DFT results

Li2SiF6 [P-31m] was studied in r2SCAN, where its unit cell volume (9 atoms) equals 81.02 Å³.